Calculated properties

DFT (r2SCAN) predicts that YMn4Fe8 (space group Fmm2) has a ΔEf of 0.03 eV atom⁻¹. r2SCAN+U gives Cs3Co2O5 (space group C2) a ΔEf of -1.28 eV atom⁻¹.